Simulation summary

When Li3CrF6 (Pna21, #33) is calculated with r2SCAN+U, the volume of the unit cell (40 atoms) is 395.6 Å³.
When La3Nb8O24 (C2/m) is calculated with r²SCAN, the volume of the unit cell is 981.4 Å³ and the number of atoms in the cell is 70.
When HfSn2ZrS8 (C2/m) is calculated with rMS-RPBEl, the volume of the unit cell is 590.1 Å³, the number of formula units Z is 2 and the volume per atom is 24.59 Å³.
When SnSi3Ge4 (P-43m, #215) is calculated with GFN1-xTB (tight binding), the volume of the unit cell is 192.6 Å³ and the number of formula units Z is 1.
We ran r2SCAN+D4 on LaYO2I2 (P4mm) and found that its volume of the unit cell (6 atoms) is 152.3 Å³.
We ran rev-vdW-DF2 on magnesite (MgCO3) (R-3c, #167) and found that its volume of the unit cell (hexagonal axes, 30 atoms) is 282.3 Å³.
When chalcopyrite ZnGeP2 (I-42d) is calculated with r²SCAN, the volume of the unit cell is 317.9 Å³, the number of formula units Z is 4 and the volume per atom is 19.87 Å³.
We ran MACE-MPA-0 (machine-learned potential) on In2Al3SbAs4 (Cm) and found that its volume of the unit cell is 532.5 Å³ and its number of formula units Z is 2.
We ran PW91 on Sr2ZrTiO6 (I4/m, #87) and found that its volume of the unit cell is 263.8 Å³ and its number of atoms in the cell is 20.
We ran r²SCAN on Cs2TeF6 (R3m, #160) and found that its volume of the unit cell (hexagonal axes) is 625.0 Å³ and its number of atoms in the cell is 27.
When Cu2SnTe3 (Cc, #9) is calculated with r²SCAN, the volume of the unit cell is 689.2 Å³ and the number of atoms in the cell is 24.
When B3N2As (P3m1, #156) is calculated with GFN1-xTB (tight binding), the volume of the unit cell is 50.23 Å³ and the number of atoms in the cell is 6.